r2SCAN run on Hf3Zr2 (Cmcm) finished: distance between nearest hafnium atoms = 3.13 angstrom, nearest-neighbour Hf–Zr distance = 3.15 angstrom
r2SCAN run on Ce3PuO8 (Cmmm) finished: nearest-neighbour Pu–O distance = 2.33 angstrom, nearest-neighbour Ce–O distance = 2.35 angstrom
r2SCAN run on Co5Pt (P4/mmm) finished: distance between nearest cobalt atoms = 2.45 angstrom, distance between nearest platinum atoms = 2.61 angstrom
r2SCAN run on MgAs2 (I4_122) finished: distance between nearest arsenic atoms = 2.46 angstrom, nearest-neighbour Mg–As distance = 2.67 angstrom
r2SCAN run on ordered Ba0.1875Sr0.8125 (Amm2) finished: distance between nearest strontium atoms = 4.15 angstrom, nearest-neighbour Ba–Sr distance = 4.21 angstrom
r2SCAN run on CoAsTe (Pbca) finished: nearest-neighbour Co–As distance = 2.36 angstrom, nearest-neighbour Co–Te distance = 2.53 angstrom
r2SCAN run on CeY3S6 (P2_1/m) finished: nearest-neighbour Y–S distance = 2.67 angstrom, nearest-neighbour Ce–S distance = 2.91 angstrom
r2SCAN+rVV10 run on NaScCl4 (C2/c) finished: nearest-neighbour Sc–Cl distance = 2.40 angstrom, nearest-neighbour Na–Cl distance = 2.72 angstrom
r2SCAN run on ZnAl5S8 (F-43m) finished: nearest-neighbour Al–S distance = 2.30 angstrom, nearest-neighbour Zn–S distance = 2.32 angstrom
r2SCAN run on CaZnAs (C2/m) finished: distance between nearest zinc atoms = 2.54 angstrom, nearest-neighbour Zn–As distance = 2.57 angstrom, nearest-neighbour Ca–As distance = 2.93 angstrom
r2SCAN+rVV10 run on ordered Mn2In2Se2.5S2.5 (Cm) finished: nearest-neighbour In–S distance = 2.39 angstrom, nearest-neighbour In–Se distance = 2.49 angstrom, nearest-neighbour Mn–S distance = 2.56 angstrom
r2SCAN run on Y3CuGa2 (Pnma) finished: nearest-neighbour Cu–Ga distance = 2.55 angstrom, nearest-neighbour Y–Cu distance = 2.94 angstrom
r2SCAN run on VNiAs2 (Pnma) finished: nearest-neighbour Ni–As distance = 2.35 angstrom, nearest-neighbour V–As distance = 2.50 angstrom
r2SCAN run on Ho2Ti3Si4 (P41212) finished: distance between nearest silicon atoms = 2.49 angstrom, nearest-neighbour Ti–Si distance = 2.55 angstrom, nearest-neighbour Ho–Si distance = 2.82 angstrom
r2SCAN run on RhPd2Ag (P4/mmm) finished: nearest-neighbour Rh–Pd distance = 2.72 angstrom, distance between nearest silver atoms = 2.78 angstrom
r2SCAN+U run on Ba5Y8Mn4O21 (I4/m) finished: nearest-neighbour Mn–O distance = 2.03 angstrom, nearest-neighbour Y–O distance = 2.26 angstrom, nearest-neighbour Ba–O distance = 2.64 angstrom
r2SCAN run on La2PdScO6 (C2/m) finished: nearest-neighbour Pd–O distance = 2.02 angstrom, nearest-neighbour Sc–O distance = 2.07 angstrom, nearest-neighbour La–O distance = 2.32 angstrom
r2SCAN run on Mg5Au (P-62m) finished: distance between nearest magnesium atoms = 2.91 angstrom, nearest-neighbour Mg–Au distance = 2.96 angstrom
r2SCAN run on SmMgPd (P-62m) finished: nearest-neighbour Mg–Pd distance = 2.71 angstrom, nearest-neighbour Sm–Pd distance = 3.04 angstrom
r2SCAN run on TaP (P-6m2) finished: nearest-neighbour Ta–P distance = 2.53 angstrom
r2SCAN run on NaLi2InCl6 (R3) finished: nearest-neighbour Li–Cl distance = 2.47 angstrom, nearest-neighbour In–Cl distance = 2.52 angstrom, nearest-neighbour Na–Cl distance = 2.70 angstrom
r2SCAN run on Ta7Mo5 (Cmmm) finished: nearest-neighbour Ta–Mo distance = 2.76 angstrom, distance between nearest molybdenum atoms = 2.77 angstrom, distance between nearest tantalum atoms = 2.84 angstrom
r2SCAN run on V2Fe4Al3 (P-3m1) finished: nearest-neighbour V–Fe distance = 2.41 angstrom, distance between nearest iron atoms = 2.44 angstrom, nearest-neighbour Fe–Al distance = 2.45 angstrom
r2SCAN+rVV10 run on AgCdBr3 (P2_1/m) finished: nearest-neighbour Cd–Br distance = 2.72 angstrom, nearest-neighbour Ag–Br distance = 2.77 angstrom